Simulation summary

1. CoTaTe2 (P3m1): r²SCAN + spin-orbit coupling (remark: The undoped crystal's own electrons and holes change the coefficient by 10 μV/K or more up to 10¹⁹ per cm³ at 600 K and up to 10²⁰ at 900 K, and the second set's often at heavier doping and lower temperature too. Those values hang on the gap, and on giving electrons and holes the same relaxation time. r2SCAN usually makes a gap too narrow. HSE06 gives these bands a gap of 0.70 eV) undoped Seebeck coefficient α at 300 K (scattering rate ∝ DOS) 175 μV/K, undoped Seebeck coefficient α at 600 K (scattering rate ∝ DOS) 229 μV/K, undoped Seebeck coefficient α at 900 K (scattering rate ∝ DOS) 191 μV/K
2. LaNiO₆At (No. 149): DFT-HSE06 (remark: doubtful) calculated maximum gap around the Fermi energy 1.304 eV
3. AgAl6 (R-3): DFT-r2SCAN width of the photon-energy range with hyperbolic dispersion 0.00 eV, mean imaginary dielectric constant ε₂ due to interband transitions at wavelengths of 800 to 2500 nm 86
4. Fe8Ga (I4/mmm), (301) surface: DFT-r2SCAN work function φ 4.78 eV
5. C7H7NO2 (P21): DFT-HSE06 calculated Eg 4.83 eV
6. Cs₃CaNp₃S₈ (No. 166): r²SCAN+rVV10 magnetization 0.25 T, spin polarisation P(EF) 100 %
7. BaMn₂P₂ (No. 139): PBE0 calculated Eg 1.76 eV
8. NbVO₄ (No. 12), evaluated at temperature T = 600 K: r²SCAN+U κL,a 5.5 W m⁻¹ K⁻¹, lattice thermal conductivity along [010] 8.6 W m⁻¹ K⁻¹, lattice thermal conductivity κl in the c direction 5.2 W m⁻¹ K⁻¹
9. TaWSi2C4 (P3m1): AM05 near-Fermi-level density of states (DOS, window half-width ≈ 0.2 eV) 0.305 states/eV per atom
10. TlBa2CuO5 (P4/mmm): DFT-r2SCAN wavelength of the reflectance dip 520 nm, dip reflectance 10 %
11. NdCoH6 (R-3m): DFT-r2SCAN effective mass of holes in the a–b plane 7.6 m_e, effective mass of holes in the c direction 8.2 m_e
12. TmNiSb (F-43m): DFT-HSE06 intrinsic electrical conductivity divided by the relaxation time at 300 K 0.0023 ×10¹⁸ per Ω m s, intrinsic electrical conductivity divided by the relaxation time at 600 K 0.29 ×10¹⁸ per Ω m s, intrinsic electrical conductivity divided by the relaxation time at 900 K 1.8 ×10¹⁸ per Ω m s
13. As2Se3 (C2/m), P on Se's site, site 4i at 0.27 0 0.33, in the growth that favours it most: r²SCAN+rVV10 with HSE06 band edges E_f(q = +1, EF = E_VBM) 0.82 eV, E_f(q = -1, EF = E_VBM) 1.14 eV
14. Ba₄PdPt (No. 12): r²SCAN+rVV10 density of states at the Fermi level with spin-orbit coupling 0.46 per eV per atom
15. ScYTa₂O₈ (No. 3): MACE-MPA-0+D3(BJ) (machine-learned potential) VRH shear modulus G 35.12 GPa, VRH-averaged elastic modulus E 96.83 GPa, Hill-averaged Poisson ratio 0.379, longitudinal wave velocity of the polycrystalline aggregate 5.069 km/s, S-wave velocity of the polycrystalline material 2.239 km/s, Debye temperature ΘD from the average sound velocity 325.8 K
16. Y₃Cu₉ZnGa₅ (No. 12), close dopant pair: DFT-HSE06 (remark: doubtful: it includes the strain energy of another functional's geometry) defect–defect interaction energy (negative if attractive) 0.049 eV
17. ZrTiMo2N2 (Pm): r²SCAN-L near-Fermi-level density of states (DOS, window half-width ≈ 0.2 eV) 0.576 states/eV per atom
18. Cd4GeTe5 (R-3m): r²SCAN+SOC (remark: doubtful: it includes the strain energy of another functional's geometry) ΔEf -0.32 eV per atom
19. Ba2Ir2Ga2B (C2/m): DFT-r2SCAN density of states at the Fermi level with spin-orbit coupling 0.56 per eV per atom
20. HfZrIrGa₃ (No. 160): PET-OMat-S (machine-learned potential) cell volume per atom 17.0 Å³/atom
21. Ti5Cu (Cmmm): DFT-r2SCAN minimum optical phonon frequency ω_min at the Γ point (imaginary modes negative) -101.1 cm^-1
22. Y₂TiWO₈ (No. 5): DFT-r2SCAN D_calc 6.22 g/cm³, signed distance to the hull of all other phases (positive above) -12 meV per atom, cohesive energy of the solid 6.97 eV per atom
23. (001) AgIn₃P₂Se₂ surface (No. 115), terminated by a half-occupied layer of Ag over Se: r²SCAN+rVV10 outward displacement of the outermost Ag atoms relative to the slab centre -1.32 Å
24. CuGa₃P₂Se₂ (No. 115), n-type conduction: r²SCAN + spin-orbit coupling (remark: The undoped crystal's own electrons and holes change the coefficient by 10 μV/K or more up to 10¹⁸ per cm³ at 900 K, and the second set's often at heavier doping and lower temperature too. Those values hang on the gap, and on giving electrons and holes the same relaxation time. r2SCAN usually makes a gap too narrow. HSE06 gives these bands a gap of 1.53 eV) thermoelectric power (TEP) at 300 K with doping of 1e+18 per cubic centimetre -279 μV/K, thermoelectric power (TEP) at 300 K with doping of 1e+19 per cubic centimetre -154 μV/K, thermoelectric power (TEP) at 300 K with doping of 1e+20 per cubic centimetre -62 μV/K
25. Y8MgNi2Al (Imm2): DFT-r2SCAN number of electrons outside the atoms per formula unit 0.21
26. InGaPSb (No. 25), uniaxially strained by +1.5% along [100]: PBEsol+D3(BJ) energy relative to the unstrained structure 1.305 meV per atom, σ_uniaxial (tensile > 0) 1.118 GPa
27. B2 TmIr: DFT-r2SCAN shear modulus of elasticity 51 GPa, modulus of elasticity in tension 137 GPa
28. C₂₄H₂₈O₁₁S₂ (No. 5): r²SCAN + spin-orbit coupling valence-band spin splitting 0.00 meV, spin-orbit-induced spin splitting in the conduction band 0.00 meV
29. HoOCl (No. 129): DFT-HSE06 ε∞ 3.89, n 1.97, linear birefringence 0.060, R (below Eg) 0.107, electronic polarizability 5.81 Å³ per formula unit
30. NiVTe₄ (No. 10): r²SCAN+rVV10 geometric thickness of one layer (without vdW radii) 3.24 Å, centre-to-centre layer separation in the crystal 5.82 Å, closest interlayer contact distance 3.50 Å
31. HfTiZnIn (No. 99): DFT-r2SCAN imaginary part of the dielectric constant due to interband transitions at 0.5 eV 52, imaginary part of the dielectric constant due to interband transitions at 0.75 eV 43, imaginary part of the dielectric constant due to interband transitions at 1 eV 34, imaginary part of the dielectric constant due to interband transitions at 1.25 eV 27, imaginary part of the dielectric constant due to interband transitions at 1.5 eV 22, imaginary part of the dielectric constant due to interband transitions at 2 eV 18
32. (101) LiSb₃O₈ surface (No. 14): DFT-r2SCAN surface energy σ 1.49 J/m²